First-principles data

| crystal | space group | method | volume [Å3/atom] |
|---|---|---|---|
| Ac2Hg2InGa5 | P-4m2 | PBEsol | 23 |